DFT results

At the r2SCAN+rVV10 level, monoclinic K2PbPuTe4 in P2/m, no. 10 shows a hole effective mass at 2° from the a axis of 0.54 m_0, a m*h,b of 1.7 m_0 and a hole mass 2° off the ab-plane normal of 11 m_0.
According to DFT (r2SCAN), rhombohedral YSc2AlS6 in R3, no. 146 (at 600 K) has a frequency ω at which the normalized cumulative κL reaches 50% of 53 1/cm and a frequency ω at which the normalized cumulative κL reaches 90% of 154 1/cm.
At the r2SCAN+rVV10 with HSE06 band edges level, P6_3/mmc WS2(0001) covered by P4_2/mnm ZnF2(101) shows a hole barrier from ZnF2 into WS2 of -3.93 eV and an electron barrier from WS2 into ZnF2 of 0.72 eV.
At the hybrid DFT (HSE06) level, trigonal In2Al9GeAs2Sb10 in P3m1, no. 156 (middle pair) (remark: doubtful: it includes the strain energy of another functional's geometry) shows an E_int of the pair (< 0 for attraction) of 0.021 eV.
At the r2SCAN+U and HSE06 level, monoclinic BFO in Pm, no. 6 shows a vibrational frequency with the highest IR intensity of 426 1/cm, an integrated intensity of the strongest infrared absorption band of 895 km/mol, an infrared intensity sum of 4951 km/mol and a highest longitudinal-optic (LO) polar mode frequency of 699 1/cm.
At the hybrid DFT (HSE06) level, Ba2MnRuO6 in C2/m shows a calculated minimum direct band gap of 1.46 eV.
According to DFT (r2SCAN), CaCrO4·H2O in Pbca has a heat of formation of -2.0 eV per atom.
At the DFT-PBEsol level, tetragonal CaMnRhP2 in I-4m2, no. 119 shows an elastic modulus C33 of 141.9 GPa, an elastic modulus C44 of 85.56 GPa, a Poisson's ratio (Voigt–Reuss–Hill average) of 0.202, a polycrystalline longitudinal sound velocity of 6.399 km/s, a polycrystalline transverse sound velocity of 3.913 km/s and a Debye temperature ΘD from the average sound velocity of 522.4 K.
At the DFT (r2SCAN) level, La2InRhO6 in P21/c shows a heat of formation of -2.6 eV per atom.
According to DFT (r2SCAN), iridarsenite (IrAs2) in P21/c has an elastic stiffness constant C44 of 101 GPa, an elastic stiffness constant C55 of 93.8 GPa, an elastic stiffness constant C66 of 119 GPa, an elastic stiffness constant C15 of 13.6 GPa, an elastic stiffness constant C25 of -19.6 GPa and an elastic stiffness constant C35 of -29.9 GPa.
According to DFT (r2SCAN), orthorhombic Sc5Si2Bi2 in Cmce, no. 64 has a modulus of rigidity (G) of 45 GPa and a Young's modulus E of 112 GPa.
At the DFT (LDA) level, BSi2As in I-42d (+1% biaxial strain in the (100) plane, other dimensions held) shows an E_strain of 2.597 meV/atom and a mean in-plane normal stress in the tension-positive convention of 2.635 GPa.
At the r2SCAN+U+rVV10 shifted to the HSE06 gap level, monoclinic Mn2VCl6 in C2/m, no. 12 shows a RI at 589 nm (35° from the c axis) of 1.83, a refractive index nb at 589 nm of 1.89 and an index of refraction at 47° to the a-axis for a wavelength of 589 nm of 1.90.
According to r2SCAN with the coupling to phonons, monoclinic TiNb2C2 in C2/c, no. 15 has a Sommerfeld constant from r2SCAN with any spin-orbit coupling correction included of 13.46 mJ/(mol K²).
At the r2SCAN+rVV10 shifted to the HSE06 gap level, triclinic C18H14Cl2N2O2 in P-1, no. 2 shows an index of refraction at 45° to the a-axis for a wavelength of 589 nm of 1.66, a RI at 589 nm (21° from the c axis) of 1.92 and a refractive index at 589 nm for light polarized at 34° to b of 2.01.
At the r2SCAN+rVV10 level, R-3 CaSnF6(11-20)/Pmc2_1 ScAlN2(100) [wurtzite (11-20)], coincidence cell 2 shows an ideal work of separation (W_sep) of 2.14 J/m2, a shortest nearest-neighbour distance across the interface of 1.74 angstrom and an interface dipole barrier of -0.0717 eV.
At the r2SCAN+rVV10 level, amorphous Ge38Ga19Se43 (remark: a learned potential made the glass; this method failed its lab check; its conductivities tend to be low) shows a κAF at 600 K of 0.243 W m-1 K-1.
At the DFT (r2SCAN) level, hexagonal Sc3Sn in P6_3/mmc, no. 194 shows a wavenumber of the lowest-lying optical phonon at the Brillouin zone centre (negative if imaginary) of 106.9 1/cm.
At the DFT (r2SCAN) level, a trigonal Be8Se3S5(11-21) slab in P3m1, no. 156 (remark: may be polar) shows a surface energy γ of 0.7 J/m2.
According to DFT (LDA), cubic boron monoarsenide in F-43m, no. 216 (+3% uniaxial strain along [001], other dimensions held) has a wavenumber of the lowest-lying optical phonon at the Brillouin zone centre (negative if imaginary) of 680.6 1/cm.
According to DFT (r2SCAN), AlTi2V2S8 in Imm2 has an electron effective mass m* of 0.87 m_0.
At the r2SCAN+rVV10 level, cubic Y6ScSe8 in Fm-3m, no. 225 shows a reflectance trough wavelength of 500 nm and a reflectance at the dip of 7 %.
According to r2SCAN+rVV10, Rb2WS4 in Pnma (at 300 K) has a phonon frequency below which 50% of the heat is carried for a grain size of 100 nm of 28 1/cm and a phonon frequency below which 90% of the heat is carried for a grain size of 100 nm of 57 1/cm.
According to DFT (r2SCAN), monoclinic Cs4MoWO4S4 in C2, no. 5 has a mean atomic volume of 29 Å³ per atom.
At the hybrid DFT (HSE06) level, trigonal CaTmInCl6 in P-31c, no. 163 (remark: 4f levels left out) shows a calculated band gap of 4.6 eV.
According to r2SCAN+U+rVV10, Tl2MnIn2Cl6 in C2/m has a largest local spin moment inside an integration sphere of 4.50 Bohr magnetons.
According to DFT (r2SCAN), La2CuSn4 in Amm2 has a shortest Cu–Sn bond length of 2.54 angstrom, a smallest tin–tin separation d_min of 2.87 angstrom and a shortest La–Sn bond length of 3.34 angstrom.
At the r2SCAN+rVV10 level, monoclinic Ge2SiAs3 in C2/m, no. 12 shows an effective mass of electrons in the layer plane of 0.27 m_0, an electron density-of-states effective mass of 0.83 m_0, an effective conduction band density of states (300 K) of 1.9e+19 cm⁻³, an energy separation between the two lowest conduction bands of 0.21 eV, an effective mass (holes) of 0.48 m_0 and a hole eff. mass (in-plane) of 0.69 m_0.
At the DFT (r2SCAN) level, rhombohedral MgCdZnMoO6 in R3, no. 146 shows a volumetric mass density of 5.844 g/cm^3, an average nearest-neighbor distance ⟨dNN⟩ of 1.942 angstrom, a unit-cell parameter a of 5.271 angstrom, a unit-cell edge length c of 13.96 angstrom and a mean distance d_avg of the 6 nearest atoms from the Mo site of 1.936 angstrom.
According to r2SCAN+U, orthorhombic Mn2O3F in Cmcm, no. 63 has an average Mn Bader charge of 1.99 e, an average O Bader charge of -1.08 e and an average F Bader charge of -0.75 e.
At the DFT (r2SCAN) level, ZnSiAsP in I212121 shows a conduction-band effective mass along c of 0.28 m_0, a b-axis electron effective mass of 0.37 m_0 and an a-axis electron effective mass of 1.0 m_0.
At the DFT (r2SCAN) level, amorphous Zr79Si21 (remark: a learned potential made the glass; not converged) shows a thermopower S at T = 300 K of 1.3 uV/K.